When La2Pd2O7 [Fd-3m, cubic] is calculated with r²SCAN, the molar heat capacity at constant volume at 50 K is 33 J/(mol K), the molar heat capacity at constant volume at 100 K is 88 J/(mol K), the molar heat capacity at constant volume at 200 K is 173 J/(mol K), the molar heat capacity at constant volume at 298 K is 217 J/(mol K), the molar heat capacity at constant volume at 600 K is 257 J/(mol K) and the molar heat capacity at constant volume at 1000 K is 268 J/(mol K).

When Mg2MnCo5B2 [Pbam, orthorhombic] is calculated with r²SCAN, the energy above hull (E_hull) is 83 meV/atom, the E_coh is 4.36 eV/atom, the density of states at the Fermi level is 0.59 per eV per atom, the Sommerfeld constant without mass enhancement is 14.0 mJ/(mol K²) and the mass density is 6.45 g cm⁻³.

We ran r²SCAN on YHf4Zn5 [P4/mmm] and found that its energy above hull (E_hull) is 47 meV/atom, its E_coh is 3.94 eV/atom, its density of states at the Fermi level is 0.37 per eV per atom, its Sommerfeld constant without mass enhancement is 8.7 mJ/(mol K²), its mass density is 10.15 g cm⁻³ and its formation energy with SOC is -0.249 eV/atom.

When ZrSe [P4/nmm] is calculated with PBEsol, the lowest zone-centre optic mode frequency (negative when imaginary) is 68.45 1/cm, the orientation-averaged linear thermal expansion coefficient αL(300 K) is 11.94 ppm/K, the mean Gruneisen parameter ⟨γ⟩ (300 K) is 1.572, the heat capacity at constant pressure (300 K) is 49.00 J/(mol K) and the absolute entropy at 298.15 K is 68.08 J/(mol K).

We ran r2SCAN+rVV10 on Y6Si2Te3Se [C2/m] and found that its energy above hull (E_hull) is 11 meV/atom, its E_coh is 5.35 eV/atom, its density of states at the Fermi level is 0.35 per eV per atom, its Sommerfeld constant without mass enhancement is 9.7 mJ/(mol K²), its mass density is 5.42 g cm⁻³ and its formation energy with SOC is -1.524 eV/atom.

When LaPd2Sb2 [I4/mmm] is calculated with r²SCAN, the energy above hull (E_hull) is 39 meV/atom, the E_coh is 4.36 eV/atom, the density of states at the Fermi level is 0.31 per eV per atom, the Sommerfeld constant without mass enhancement is 3.70 mJ/(mol K²), the mass density is 8.56 g cm⁻³ and the formation energy with SOC is -0.910 eV/atom. When LaPd2Sb2 (CaBe2Ge2 type, P4/nmm) is measured, the Sommerfeld coefficient is 6.9 mJ/(mol K²) (polycrystal, specific heat).

When La2BiTe [R-3m, rhombohedral] is calculated with r2SCAN+rVV10, the energy above hull (E_hull) is 0.0 meV/atom, the E_coh is 4.97 eV/atom, the density of states at the Fermi level is 0.46 per eV per atom, the Sommerfeld constant without mass enhancement is 4.36 mJ/(mol K²), the mass density is 7.27 g cm⁻³ and the formation energy with SOC is -1.583 eV/atom.

When La3Ag9Al2 [Immm, orthorhombic] is calculated with r²SCAN, the energy above hull (E_hull) is 68 meV/atom, the E_coh is 3.44 eV/atom, the density of states at the Fermi level is 0.55 per eV per atom, the Sommerfeld constant without mass enhancement is 18.1 mJ/(mol K²) and the mass density is 7.84 g cm⁻³.

We ran a learned potential, harmonic, at constant volume, without any electrons' part, on a structure that the potential relaxed and DFT didn't on ordered Ba0.25Sr0.75Te0.5Se0.5 [R-3m, rhombohedral] and found that its harmonic heat capacity at 298 K by a learned potential is 48.8 J/(mol K).

When Ta3Mn [Cmmm, orthorhombic] (in the unit cell of W3Mn) is calculated with PBEsol+DMFT, the electronic specific heat coefficient Cel/T is 10.024 mJ/(mol K²).

When CeFe2Ge2 [I4/mmm] is calculated with r²SCAN, the energy above hull (E_hull) is 2 meV/atom, the E_coh is 4.66 eV/atom, the density of states at the Fermi level is 0.39 per eV per atom, the Sommerfeld constant without mass enhancement is 4.65 mJ/(mol K²) and the mass density is 7.49 g cm⁻³. In experiments on it, the Sommerfeld coefficient is 210 mJ/(mol K²).

We ran PBEsol+DMFT on SrCaNiGa [R3m, rhombohedral] and found that its electronic specific heat coefficient Cel/T is 8.484 mJ/(mol K²).

We ran r²SCAN on bulk Pd13Ga5 and found that its relative volume of formation is -9.01 %, its formation enthalpy is -985.0 kJ/mol, its E(compound) − E(competing phases) is -7.6 kJ/mol, its Young's modulus (Y) is 143.800 GPa, its bulk modulus is 168.5 GPa and its shear modulus G is 52.9 GPa.

When CaCu3Sn4O12 [Im-3, cubic] is calculated with r²SCAN, the vibrational entropy at 50 K is 20 J/(mol K), the vibrational entropy at 100 K is 92 J/(mol K), the vibrational entropy at 200 K is 254 J/(mol K), the vibrational entropy at 298 K is 392 J/(mol K), the vibrational entropy at 600 K is 694 J/(mol K) and the vibrational entropy at 1000 K is 936 J/(mol K).

We ran r²SCAN on La2Pd3Sn2 [C2/m, monoclinic] and found that its energy above hull (E_hull) is 83 meV/atom, its E_coh is 4.67 eV/atom, its density of states at the Fermi level is 0.39 per eV per atom, its Sommerfeld constant without mass enhancement is 6.44 mJ/(mol K²), its mass density is 8.54 g cm⁻³ and its formation energy with SOC is -0.851 eV/atom.

We ran r²SCAN on Y3Ni3Sb4 [I-43d, cubic] and found that its energy above hull (E_hull) is 50 meV/atom, its E_coh is 4.52 eV/atom, its density of states at the Fermi level is 0.47 per eV per atom, its Sommerfeld constant without mass enhancement is 11.1 mJ/(mol K²), its mass density is 7.27 g cm⁻³ and its formation energy with SOC is -0.874 eV/atom.

We ran PBEsol+DMFT on Co2Si [Fm-3m, cubic] (+1% (001) biaxial strain) and found that its electronic specific heat coefficient Cel/T is 17.979 mJ/(mol K²).

When K2CeHfS4 [P2/m, monoclinic] is calculated with r2SCAN+rVV10, the energy above hull (E_hull) is 63 meV/atom, the E_coh is 5.03 eV/atom, the density of states at the Fermi level is 0.38 per eV per atom, the Sommerfeld constant without mass enhancement is 7.28 mJ/(mol K²), the mass density is 4.42 g cm⁻³ and the formation energy with SOC is -1.874 eV/atom.

We ran r²SCAN on RbNa2AuO2 [Pnnm] and found that its vibrational entropy at 50 K is 30.6 J/(mol K), its vibrational entropy at 100 K is 75.6 J/(mol K), its vibrational entropy at 200 K is 147.6 J/(mol K), its vibrational entropy at 298 K is 198.6 J/(mol K), its vibrational entropy at 600 K is 296.4 J/(mol K) and its vibrational entropy at 1000 K is 371.4 J/(mol K).

When Nd2Sb [I4/mmm] is calculated with r2SCAN+rVV10, the energy above hull (E_hull) is 0.0 meV/atom, the density of states at the Fermi level is 0.84 per eV per atom, the Sommerfeld constant without mass enhancement is 5.97 mJ/(mol K²), the mass density is 7.45 g cm⁻³, the net non-4f magnetic moment is 0.73 μB per formula unit and the formation energy with SOC is -1.037 eV/atom.

We ran r²SCAN on LaUBe26 [F432] and found that its energy above hull (E_hull) is 0.0 meV/atom, its E_coh is 3.99 eV/atom, its density of states at the Fermi level is 0.20 per eV per atom, its Sommerfeld constant without mass enhancement is 12.9 mJ/(mol K²), its mass density is 3.70 g cm⁻³ and its formation energy with SOC is -0.133 eV/atom.

When Y3Au2In4 [C2/m, monoclinic] is calculated with r²SCAN, the energy above hull (E_hull) is 54 meV/atom, the E_coh is 3.92 eV/atom, the density of states at the Fermi level is 0.44 per eV per atom, the Sommerfeld constant without mass enhancement is 9.27 mJ/(mol K²), the mass density is 8.59 g cm⁻³ and the formation energy with SOC is -0.737 eV/atom.

We ran r²SCAN on NbIrSi [Pnma, orthorhombic] and found that its vibrational entropy at 50 K is 5.1 J/(mol K), its vibrational entropy at 100 K is 22.5 J/(mol K), its vibrational entropy at 200 K is 55.8 J/(mol K), its vibrational entropy at 298 K is 80.7 J/(mol K), its vibrational entropy at 600 K is 129.6 J/(mol K) and its vibrational entropy at 1000 K is 167.1 J/(mol K).

When Ta3Sb(PO4)6 [R3] is calculated with r²SCAN, the molar heat capacity at constant volume at 50 K is 102 J/(mol K), the molar heat capacity at constant volume at 100 K is 238 J/(mol K), the molar heat capacity at constant volume at 200 K is 428 J/(mol K), the molar heat capacity at constant volume at 298 K is 551 J/(mol K), the molar heat capacity at constant volume at 600 K is 731 J/(mol K) and the molar heat capacity at constant volume at 1000 K is 799 J/(mol K).

We ran PBEsol on MgScYAl [F-43m, cubic] and found that its lowest zone-centre optic mode frequency (negative when imaginary) is 184.6 1/cm, its orientation-averaged linear thermal expansion coefficient αL(300 K) is 12.53 ppm/K, its mean Gruneisen parameter ⟨γ⟩ (300 K) is 1.324, its heat capacity at constant pressure (300 K) is 96.04 J/(mol K) and its absolute entropy at 298.15 K is 125.76 J/(mol K).

We ran PBEsol on ordered ScP0.25Sb0.75 [Cmmm, orthorhombic] and found that its lowest zone-centre optic mode frequency (negative when imaginary) is 78.88 1/cm, its orientation-averaged linear thermal expansion coefficient αL(300 K) is 11.55 ppm/K, its mean Gruneisen parameter ⟨γ⟩ (300 K) is 1.587, its heat capacity at constant pressure (300 K) is 47.88 J/(mol K) and its absolute entropy at 298.15 K is 65.18 J/(mol K).

When PdTe2 [P-3m1, trigonal] is calculated with PET-OMAD-S (machine-learned potential), the orientation-averaged linear thermal expansion coefficient αL(300 K) is 14.69 ppm/K, the mean Gruneisen parameter ⟨γ⟩ (300 K) is 1.946, the heat capacity at constant pressure (300 K) is 74.52 J/(mol K) and the absolute entropy at 298.15 K is 124.11 J/(mol K). Experiment gives PdTe2 (P-3m1) a linear thermal expansion coefficient of 12 10⁻⁶/K (Cd(OH)2 (C6) type, along a, 293 to 847 K, high-temperature X-ray diffraction), a heat capacity of 76.74 J/(mol K) (300.74 K) and a standard entropy of 30.25 cal/(mol K) (298 K).

We ran r²SCAN on MnFe2 [C2/m, monoclinic] and found that its energy above hull (E_hull) is 98 meV/atom, its E_coh is 4.09 eV/atom, its density of states at the Fermi level is 0.57 per eV per atom, its Sommerfeld constant without mass enhancement is 4.02 mJ/(mol K²) and its mass density is 7.49 g cm⁻³.

When Sc2Ni2S7 [Fd-3m, cubic] is calculated with PBEsol+DMFT, the electronic specific heat coefficient Cel/T is 10.11 mJ/(mol K²).

We ran r²SCAN on Y3Zn2Al7 [R-3m, rhombohedral] and found that its energy above hull (E_hull) is 30 meV/atom, its E_coh is 3.84 eV/atom, its density of states at the Fermi level is 0.29 per eV per atom, its Sommerfeld constant without mass enhancement is 8.3 mJ/(mol K²) and its mass density is 4.30 g cm⁻³.

When Pd5Ag3 [Cmmm, orthorhombic] is calculated with PBEsol+DMFT, the electronic specific heat coefficient Cel/T is 10.400 mJ/(mol K²).

When ErCoSi2 [Cmcm, orthorhombic] is calculated with r²SCAN, the energy above hull (E_hull) is 2 meV/atom, the density of states at the Fermi level is 0.43 per eV per atom, the Sommerfeld constant without mass enhancement is 4.08 mJ/(mol K²) and the mass density is 7.45 g cm⁻³.